At the PET-MAD-S 1.6 (machine-learned potential) level, ZnCaO2 in P-4m2 shows a unit cell volume of 52.05 Å³, a number of atoms in the cell of 4 and a volume per atom of 13.01 Å³.
According to r²SCAN+U, MnNiLa2O6 in Fm-3m has a unit cell volume of 459.2 Å³ and a number of formula units Z of 4.
At the r²SCAN+SOC level, CoHf2 in I4/mcm shows a unit cell volume (12 atoms) of 212.9 Å³.
According to r²SCAN, PuPa2SrO8 in I-4m2 has a unit cell volume of 322.1 Å³ and a number of atoms in the cell of 24.
According to SOGGA, SrGe in P21/m has a unit cell volume (4 atoms) of 110.9 Å³.
According to PBEsol, PbPt in P63/mmc has a unit cell volume (4 atoms) of 87.78 Å³.
At the PBEsol level, MnNbSi in P-62m shows a unit cell volume (9 atoms) of 120.5 Å³.
At the PBEsol level, Si2CN4 in Aea2 shows a unit cell volume of 376.1 Å³ and a number of formula units Z of 4.